Calculated properties

1. silver aluminum selenide (AgAl5Se8) [C2]: r2SCAN shifted to the HSE06 gap n(0) 2.38, electronic dielectric constant 5.69, 589 nm refractive index 2.52, Δn(λ → ∞) 0.013, Δn at 589 nm 0.023, photon energy hν at the 1 per micron onset of direct absorption 2.77 eV
2. Pd6AgZn2 [Fmmm]: DFT-r2SCAN V/N 14.8 Å³/atom
3. V2FePd5 [I4/mmm], on the lattice of Co2FePd5: DFT-PBEsol average nearest-neighbor distance ⟨dNN⟩ 2.630 Å, mean distance d_avg of the 12 nearest atoms from the V site 2.637 Å
4. aluminum oxide (Al2O3) [Pna2_1]: DFT-r2SCAN (remark: signs depend on the cell's orientation) electronic EO coefficient r33^el 0.08 pm/V, electronic EO coefficient r23^el -0.05 pm/V, electronic EO coefficient r13^el -0.04 pm/V, electronic EO coefficient r51^el -0.04 pm/V, electronic EO coefficient r42^el -0.05 pm/V
5. Ni5SiO4(BO3)2 [Pnma]: r2SCAN+U bulk modulus B 201 GPa
6. Tm-Au-In compound TmAuIn [P-62m]: DFT-r2SCAN wavelength of the reflectance dip 440 nm, R_min at the reflectivity dip 45 %
7. Sr3Se2S [Immm]: r2SCAN+rVV10 V/N 29.3 Å³/atom
8. TiTa2NbS8 [P2/m], +5.4% shear strain between [100] and [001]: optB88-vdW theoretical bandgap 0.00 eV